Computed values

HSE06 + SOC run on LaCuW2O8 (P-1, No. 2), electrons in the conduction band finished: thermopower at 300 K for a doping level of 1e+18 cm⁻³ = -621 μV/K, thermopower at 300 K for a doping level of 1e+19 cm⁻³ = -423 μV/K, thermopower at 300 K for a doping level of 1e+20 cm⁻³ = -229 μV/K, thermopower at 300 K for a doping level of 1e+21 cm⁻³ = -70 μV/K
HSE06 + SOC run on α-PbO (P4/nmm), electrons finished: thermopower at 300 K for a doping level of 1e+18 cm⁻³ = -419 μV/K, thermopower at 300 K for a doping level of 1e+19 cm⁻³ = -227 μV/K, thermopower at 300 K for a doping level of 1e+20 cm⁻³ = -75 μV/K
r²SCAN + SOC run on half-Heusler ScPdSb, electrons in the conduction band (remark: The undoped crystal's own electrons and holes change the coefficient by 10 μV/K or more up to 10¹⁸ per cm³ at 300 K, up to 10¹⁹ at 600 K and up to 10²⁰ at 900 K, and the second set's often at heavier doping and lower temperature too. Those values, of which some even have their sign reversed, hang on the gap, and on giving electrons and holes the same relaxation time. HSE06 gives these bands a gap of 0.40 eV) finished: thermopower at 300 K for a doping level of 1e+18 cm⁻³ = -515 μV/K, thermopower at 300 K for a doping level of 1e+19 cm⁻³ = -415 μV/K, thermopower at 300 K for a doping level of 1e+20 cm⁻³ = -222 μV/K, thermopower at 300 K for a doping level of 1e+21 cm⁻³ = -67 μV/K
r²SCAN + SOC run on PtSnSe4 (P2/m, No. 10), electrons in the conduction band (remark: The undoped crystal's own electrons and holes change the coefficient by 10 μV/K or more up to 10¹⁸ per cm³ at 600 K and up to 10¹⁹ at 900 K, and the second set's often at heavier doping and lower temperature too. Those values hang on the gap, and on giving electrons and holes the same relaxation time. r2SCAN usually makes a gap too narrow. HSE06 gives these bands a gap of 0.86 eV) finished: thermopower at 300 K for a doping level of 1e+18 cm⁻³ = -611 μV/K, thermopower at 300 K for a doping level of 1e+19 cm⁻³ = -414 μV/K, thermopower at 300 K for a doping level of 1e+20 cm⁻³ = -226 μV/K, thermopower at 300 K for a doping level of 1e+21 cm⁻³ = -76 μV/K
HSE06 + SOC run on Na3RhCl6 (P-31c, No. 163), electrons in the conduction band finished: thermopower at 300 K for a doping level of 1e+18 cm⁻³ = -699 μV/K, thermopower at 300 K for a doping level of 1e+19 cm⁻³ = -501 μV/K, thermopower at 300 K for a doping level of 1e+20 cm⁻³ = -302 μV/K
r²SCAN + SOC run on Zn2SnGeN4 (I-4, No. 82), electrons in the conduction band finished: thermopower at 300 K for a doping level of 1e+18 cm⁻³ = -235 μV/K, thermopower at 300 K for a doping level of 1e+19 cm⁻³ = -84 μV/K, thermopower at 300 K for a doping level of 1e+20 cm⁻³ = -24 μV/K
HSE06 + SOC run on CaTi2O5 (Pbam, No. 55), holes finished: thermopower at 300 K for a doping level of 1e+18 cm⁻³ = 724 μV/K, thermopower at 300 K for a doping level of 1e+19 cm⁻³ = 526 μV/K, thermopower at 300 K for a doping level of 1e+20 cm⁻³ = 331 μV/K, thermopower at 300 K for a doping level of 1e+21 cm⁻³ = 157 μV/K
HSE06 + SOC run on IrP3O9 (P-1, No. 2), electrons in the conduction band finished: thermopower at 300 K for a doping level of 1e+18 cm⁻³ = -614 μV/K, thermopower at 300 K for a doping level of 1e+19 cm⁻³ = -417 μV/K, thermopower at 300 K for a doping level of 1e+20 cm⁻³ = -232 μV/K, thermopower at 300 K for a doping level of 1e+21 cm⁻³ = -89 μV/K